Q: What does r2SCAN give for Li2CuBr3 (Imm2)?
A: The E(VB) − E(VB−1) is 0.10 eV.

Q: What does r2SCAN give for Mg3CrTa3N8 (R-3m)?
A: The Mg-site V_zz is -0.16 ×10²¹ V/m², the asymmetry parameter η of the Mg EFG tensor is 0.38, the absolute value of eQV_zz/h at the magnesium nucleus is 0.771 MHz, the highest nuclear quadrupole resonance frequency of magnesium is 0.225 MHz, the Cr-site V_zz is -2.05 ×10²¹ V/m² and the asymmetry parameter η of the Cr EFG tensor is 0.07.

Q: What does r²SCAN+rVV10 give for hexagonal SrIn2P2(10-10)/cubic indium phosphide (110)?
A: The ideal work of separation is 0.825 J m⁻², the shortest nearest-neighbour distance across the interface is 2.55 Å and the interface dipole is -0.956 eV.

Q: What does r2SCAN give for Ag8Fe (I4/mmm) (remark: not the ground state)?
A: The maximum atom-resolved spin moment is 3.233 Bohr magnetons.